First-principles data

Within r2SCAN, YbBeF₄ (P2₁/c, monoclinic) is found to have a unit cell volume of 280.1 Å³, a number of formula units Z of 4 and a volume per atom of 11.67 Å³.
Bi6Se5 (C2/m) was studied in PET-MAD-S 1.6 (machine-learned potential), where its unit cell volume equals 659.2 Å³ and its number of atoms in the cell equals 22.
Within LDA, Mg₄Te₅O₃ (R3, rhombohedral) is found to have a unit cell volume (hexagonal axes, 36 atoms) of 692.8 Å³.
BeZnS2 (I-42d) was studied in HSE06, where its unit cell volume equals 269.7 Å³ and its number of atoms in the cell equals 16.
Within HSE06+D3, Ca₂Cd₂As₂Te (R3̄m, rhombohedral) is found to have a unit cell volume (hexagonal axes, 21 atoms) of 524.6 Å³ and a volume per atom of 24.98 Å³.
Within LDA, D03-ordered triiron aluminide is found to have a unit cell volume (Z = 4) of 176.1 Å³.
Cd6S5Se (C2/m) was studied in PET-OMAD-S (machine-learned potential), where its unit cell volume equals 483.7 Å³, its number of atoms in the cell equals 24 and its volume per atom equals 20.16 Å³.
Mg₄PdIn (I4/mcm, tetragonal) was studied in r2SCAN, where its unit cell volume (Z = 4) equals 511.0 Å³.